Computed values

Ni₂La₃B₂N₃(114) surface in #139, NSP calculation by r2SCAN -> surface energy 1.17 J/m²
Mn₂CuS₄(111) surface in #227 by r2SCAN -> surface energy 0.63 J/m²
Sn₂Pb₃Se₄Te(11-20) surface in #160, film thickness 8.6 Å by PET-MAD-S 1.6 (machine-learned potential) -> surface energy 0.23 J/m²
ZrCa₆O₈(100) surface in #225 by r2SCAN -> surface energy 0.83 J/m²
MgCaTe₂(110) surface in #122 by r²SCAN+rVV10 -> surface energy 0.41 J/m²
CoMn₃Si₄(11-23) surface in #146 by r2SCAN -> surface energy 1.82 J/m²
CsCl-type IrSc(100) surface, half a layer of Ir termination above Sc by r2SCAN -> surface energy 2.29 J/m²
ScNbFeAl3 in P-3m1, (11-20) surface by r2SCAN -> surface energy 1.85 J/m²